r²SCAN run on Fe5GaAl2 (I4/mmm) finished: EFG tensor eigenvalue Vzz for Ga = -3.27 ×10²¹ V/m², electric field gradient asymmetry η at the gallium nucleus = 0.00, magnitude of the Ga quadrupole coupling constant = 13.5 MHz, maximum gallium nuclear quadrupole resonance (NQR) frequency = 6.76 MHz, EFG tensor eigenvalue Vzz for Al = -0.84 ×10²¹ V/m², electric field gradient asymmetry η at the aluminum nucleus = 0.21
r²SCAN run on MgCu2Ga (P6_3/mmc, #194) finished: EFG tensor eigenvalue Vzz for Mg = -0.76 ×10²¹ V/m², electric field gradient asymmetry η at the magnesium nucleus = 0.00, magnitude of the Mg quadrupole coupling constant = 3.64 MHz, maximum magnesium nuclear quadrupole resonance (NQR) frequency = 1.09 MHz, EFG tensor eigenvalue Vzz for Cu = -1.12 ×10²¹ V/m², electric field gradient asymmetry η at the copper nucleus = 0.00
r²SCAN run on TlBa2TaO6 (I4/m, #87) finished: EFG tensor eigenvalue Vzz for Tl = 1.39 ×10²¹ V/m², electric field gradient asymmetry η at the thallium nucleus = 0.00, EFG tensor eigenvalue Vzz for Ba = -4.15 ×10²¹ V/m², electric field gradient asymmetry η at the barium nucleus = 0.00, magnitude of the Ba quadrupole coupling constant = 23.7 MHz, maximum barium nuclear quadrupole resonance (NQR) frequency = 11.9 MHz
r²SCAN+rVV10 run on Cs3RbCu2P2 (Pm) finished: EFG tensor eigenvalue Vzz for Rb = -1.80 ×10²¹ V/m², electric field gradient asymmetry η at the rubidium nucleus = 0.20, magnitude of the Rb quadrupole coupling constant = 5.81 MHz, maximum rubidium nuclear quadrupole resonance (NQR) frequency = 2.93 MHz, EFG tensor eigenvalue Vzz for Cu = -10.8 ×10²¹ V/m², electric field gradient asymmetry η at the copper nucleus = 0.12
r²SCAN+rVV10 run on Ba2Rh2Sb (C2/c, #15) finished: EFG tensor eigenvalue Vzz for Ba = -14.0 ×10²¹ V/m², electric field gradient asymmetry η at the barium nucleus = 0.83, magnitude of the Ba quadrupole coupling constant = 80.0 MHz, maximum barium nuclear quadrupole resonance (NQR) frequency = 44.4 MHz, EFG tensor eigenvalue Vzz for Rh = -6.46 ×10²¹ V/m², electric field gradient asymmetry η at the rhodium nucleus = 0.77
r²SCAN run on Cr5MnSi2 (P-4m2, #115) finished: EFG tensor eigenvalue Vzz for Mn = 0.68 ×10²¹ V/m², electric field gradient asymmetry η at the manganese nucleus = 0.25, magnitude of the Mn quadrupole coupling constant = 5.45 MHz, maximum manganese nuclear quadrupole resonance (NQR) frequency = 1.62 MHz, EFG tensor eigenvalue Vzz for Si = 0.53 ×10²¹ V/m², electric field gradient asymmetry η at the silicon nucleus = 0.84
r²SCAN run on CsHgAlF6 (Imma) finished: EFG tensor eigenvalue Vzz for Cs = 3.08 ×10²¹ V/m², electric field gradient asymmetry η at the cesium nucleus = 0.62, magnitude of the Cs quadrupole coupling constant = 0.256 MHz, maximum cesium nuclear quadrupole resonance (NQR) frequency = 0.053 MHz, EFG tensor eigenvalue Vzz for Al = 1.82 ×10²¹ V/m², electric field gradient asymmetry η at the aluminum nucleus = 0.03
r²SCAN run on Nb2CuZn (P4/mmm) finished: EFG tensor eigenvalue Vzz for Nb = 4.35 ×10²¹ V/m², electric field gradient asymmetry η at the niobium nucleus = 0.09, magnitude of the Nb quadrupole coupling constant = 33.7 MHz, maximum niobium nuclear quadrupole resonance (NQR) frequency = 5.61 MHz, EFG tensor eigenvalue Vzz for Cu = -2.05 ×10²¹ V/m², electric field gradient asymmetry η at the copper nucleus = 0.00
r²SCAN run on LaPtIn4 (Cmcm) finished: EFG tensor eigenvalue Vzz for La = 9.23 ×10²¹ V/m², electric field gradient asymmetry η at the lanthanum nucleus = 0.08, magnitude of the La quadrupole coupling constant = 46.0 MHz, maximum lanthanum nuclear quadrupole resonance (NQR) frequency = 9.84 MHz
r²SCAN run on Hf3Co2Rh (Cmmm, #65) finished: EFG tensor eigenvalue Vzz for Co = -0.48 ×10²¹ V/m², electric field gradient asymmetry η at the cobalt nucleus = 0.20, magnitude of the Co quadrupole coupling constant = 4.83 MHz, maximum cobalt nuclear quadrupole resonance (NQR) frequency = 1.03 MHz, EFG tensor eigenvalue Vzz for Rh = 3.36 ×10²¹ V/m², electric field gradient asymmetry η at the rhodium nucleus = 0.48
r²SCAN run on WPd4 (R-3m) finished: EFG tensor eigenvalue Vzz for W = 7.39 ×10²¹ V/m², electric field gradient asymmetry η at the tungsten nucleus = 0.00
r²SCAN run on ScPd6Cu (P4/mmm) finished: EFG tensor eigenvalue Vzz for Sc = -0.44 ×10²¹ V/m², electric field gradient asymmetry η at the scandium nucleus = 0.00, magnitude of the Sc quadrupole coupling constant = 2.34 MHz, maximum scandium nuclear quadrupole resonance (NQR) frequency = 0.502 MHz, EFG tensor eigenvalue Vzz for Cu = -0.37 ×10²¹ V/m², electric field gradient asymmetry η at the copper nucleus = 0.00
r²SCAN+U run on Sr4CoHfO8 (Cmmm, #65) finished: EFG tensor eigenvalue Vzz for Co = 13.0 ×10²¹ V/m², electric field gradient asymmetry η at the cobalt nucleus = 0.93, magnitude of the Co quadrupole coupling constant = 132 MHz, maximum cobalt nuclear quadrupole resonance (NQR) frequency = 25.6 MHz, EFG tensor eigenvalue Vzz for Hf = -10.7 ×10²¹ V/m², electric field gradient asymmetry η at the hafnium nucleus = 0.04
r²SCAN+rVV10 run on C11H9FN2O2 (P-1) finished: EFG tensor eigenvalue Vzz for F = 28.8 ×10²¹ V/m², electric field gradient asymmetry η at the fluorine nucleus = 0.10
r²SCAN run on VW2Mo2 (R-3m) finished: EFG tensor eigenvalue Vzz for V = -0.35 ×10²¹ V/m², electric field gradient asymmetry η at the vanadium nucleus = 0.00, magnitude of the V quadrupole coupling constant = 0.442 MHz, maximum vanadium nuclear quadrupole resonance (NQR) frequency = 0.095 MHz, EFG tensor eigenvalue Vzz for W = 2.32 ×10²¹ V/m², electric field gradient asymmetry η at the tungsten nucleus = 0.00
r²SCAN run on Ti3Fe2Co (P-3m1, #164) finished: EFG tensor eigenvalue Vzz for Co = -0.12 ×10²¹ V/m², electric field gradient asymmetry η at the cobalt nucleus = 0.00, magnitude of the Co quadrupole coupling constant = 1.19 MHz, maximum cobalt nuclear quadrupole resonance (NQR) frequency = 0.255 MHz
r²SCAN run on Ba2Au4InSn3 (P-4m2, #115) finished: EFG tensor eigenvalue Vzz for Ba = 2.80 ×10²¹ V/m², electric field gradient asymmetry η at the barium nucleus = 0.40, magnitude of the Ba quadrupole coupling constant = 16.0 MHz, maximum barium nuclear quadrupole resonance (NQR) frequency = 8.18 MHz, EFG tensor eigenvalue Vzz for In = -6.16 ×10²¹ V/m², electric field gradient asymmetry η at the indium nucleus = 0.00
r²SCAN run on Pr3WO6Cl3 (P63/m) finished: EFG tensor eigenvalue Vzz for W = -49.3 ×10²¹ V/m², electric field gradient asymmetry η at the tungsten nucleus = 0.00, EFG tensor eigenvalue Vzz for O = 3.75 ×10²¹ V/m², electric field gradient asymmetry η at the oxygen nucleus = 0.84, magnitude of the O quadrupole coupling constant = 2.32 MHz, maximum oxygen nuclear quadrupole resonance (NQR) frequency = 0.630 MHz
r²SCAN run on Nb2Fe3Ru (P6_3/mmc, #194) finished: EFG tensor eigenvalue Vzz for Ru = 0.40 ×10²¹ V/m², electric field gradient asymmetry η at the ruthenium nucleus = 0.00, magnitude of the Ru quadrupole coupling constant = 4.43 MHz, maximum ruthenium nuclear quadrupole resonance (NQR) frequency = 1.33 MHz
r²SCAN+rVV10 run on C16H18CuO10 (P-1) finished: EFG tensor eigenvalue Vzz for Cu = -9.12 ×10²¹ V/m², electric field gradient asymmetry η at the copper nucleus = 0.15, magnitude of the Cu quadrupole coupling constant = 48.5 MHz, maximum copper nuclear quadrupole resonance (NQR) frequency = 24.4 MHz
r²SCAN run on Sr8CuAu2 (C2/m, #12) finished: EFG tensor eigenvalue Vzz for Cu = -1.57 ×10²¹ V/m², electric field gradient asymmetry η at the copper nucleus = 0.65, magnitude of the Cu quadrupole coupling constant = 8.37 MHz, maximum copper nuclear quadrupole resonance (NQR) frequency = 4.47 MHz
r²SCAN+U run on GdCrTeO6 (P-31c, #163) finished: EFG tensor eigenvalue Vzz for Gd = -8.54 ×10²¹ V/m², electric field gradient asymmetry η at the gadolinium nucleus = 0.00, magnitude of the Gd quadrupole coupling constant = 262 MHz, maximum gadolinium nuclear quadrupole resonance (NQR) frequency = 131 MHz, EFG tensor eigenvalue Vzz for Cr = 0.92 ×10²¹ V/m², electric field gradient asymmetry η at the chromium nucleus = 0.01
r²SCAN+rVV10 run on C22H8F14N2O4 (P-1) finished: EFG tensor eigenvalue Vzz for N = -7.34 ×10²¹ V/m², electric field gradient asymmetry η at the nitrogen nucleus = 0.15, magnitude of the N quadrupole coupling constant = 3.63 MHz, maximum nitrogen nuclear quadrupole resonance (NQR) frequency = 2.85 MHz
r²SCAN+rVV10 run on K2PbZrS4 (P2/m, #10) finished: EFG tensor eigenvalue Vzz for Pb = 6.93 ×10²¹ V/m², electric field gradient asymmetry η at the lead nucleus = 0.45, EFG tensor eigenvalue Vzz for Zr = -8.04 ×10²¹ V/m², electric field gradient asymmetry η at the zirconium nucleus = 0.36, magnitude of the Zr quadrupole coupling constant = 34.2 MHz, maximum zirconium nuclear quadrupole resonance (NQR) frequency = 10.0 MHz
r²SCAN+rVV10 run on difluorophenol (P2_12_12_1, #19) finished: EFG tensor eigenvalue Vzz for O = 15.6 ×10²¹ V/m², electric field gradient asymmetry η at the oxygen nucleus = 0.94, magnitude of the O quadrupole coupling constant = 9.63 MHz, maximum oxygen nuclear quadrupole resonance (NQR) frequency = 2.57 MHz
r²SCAN+U+rVV10 run on KSrCoBr5 (C2/c, #15) finished: EFG tensor eigenvalue Vzz for K = 1.87 ×10²¹ V/m², electric field gradient asymmetry η at the potassium nucleus = 0.56, magnitude of the K quadrupole coupling constant = 2.73 MHz, maximum potassium nuclear quadrupole resonance (NQR) frequency = 1.44 MHz, EFG tensor eigenvalue Vzz for Sr = -5.55 ×10²¹ V/m², electric field gradient asymmetry η at the strontium nucleus = 0.24
r²SCAN run on Na2Mg2P3O9N (P2_13, #198) finished: EFG tensor eigenvalue Vzz for P = 4.55 ×10²¹ V/m², electric field gradient asymmetry η at the phosphorus nucleus = 0.27, EFG tensor eigenvalue Vzz for N = -7.30 ×10²¹ V/m², electric field gradient asymmetry η at the nitrogen nucleus = 0.00, magnitude of the N quadrupole coupling constant = 3.61 MHz, maximum nitrogen nuclear quadrupole resonance (NQR) frequency = 2.70 MHz
r²SCAN+rVV10 run on KCu2IBrCl (P21/m) finished: EFG tensor eigenvalue Vzz for Br = 20.3 ×10²¹ V/m², electric field gradient asymmetry η at the bromine nucleus = 0.50, magnitude of the Br quadrupole coupling constant = 151 MHz, maximum bromine nuclear quadrupole resonance (NQR) frequency = 78.6 MHz, EFG tensor eigenvalue Vzz for Cl = 8.34 ×10²¹ V/m², electric field gradient asymmetry η at the chlorine nucleus = 0.80
r²SCAN run on Pd2GaTe (P2_1/c, #14) finished: EFG tensor eigenvalue Vzz for Ga = -5.12 ×10²¹ V/m², electric field gradient asymmetry η at the gallium nucleus = 0.68, magnitude of the Ga quadrupole coupling constant = 21.2 MHz, maximum gallium nuclear quadrupole resonance (NQR) frequency = 11.4 MHz, EFG tensor eigenvalue Vzz for Te = 15.3 ×10²¹ V/m², electric field gradient asymmetry η at the tellurium nucleus = 0.38
r²SCAN+rVV10 run on BaSnS2 (Pm) finished: EFG tensor eigenvalue Vzz for Ba = 4.90 ×10²¹ V/m², electric field gradient asymmetry η at the barium nucleus = 0.89, magnitude of the Ba quadrupole coupling constant = 28.0 MHz, maximum barium nuclear quadrupole resonance (NQR) frequency = 15.7 MHz, EFG tensor eigenvalue Vzz for Sn = -23.0 ×10²¹ V/m², electric field gradient asymmetry η at the tin nucleus = 0.17
r²SCAN+rVV10 run on Cs2TiTeS2 (Cmcm, #63) finished: EFG tensor eigenvalue Vzz for Cs = -5.65 ×10²¹ V/m², electric field gradient asymmetry η at the cesium nucleus = 0.91, magnitude of the Cs quadrupole coupling constant = 0.469 MHz, maximum cesium nuclear quadrupole resonance (NQR) frequency = 0.092 MHz, EFG tensor eigenvalue Vzz for Ti = 3.97 ×10²¹ V/m², electric field gradient asymmetry η at the titanium nucleus = 0.28
r²SCAN run on Ba2HfTaS6 (R-3m) finished: EFG tensor eigenvalue Vzz for Hf = -13.0 ×10²¹ V/m², electric field gradient asymmetry η at the hafnium nucleus = 0.00, magnitude of the Hf quadrupole coupling constant = 1061 MHz, maximum hafnium nuclear quadrupole resonance (NQR) frequency = 227 MHz